Calculated properties

Q: What does DFT-LDA give for B₃Ru₂ in No. 194 (+2.25% shear deformation between [112̄0] and [0001])?
A: The density of states within about 0.2 eV of the Fermi energy is 0.209 states/eV per atom.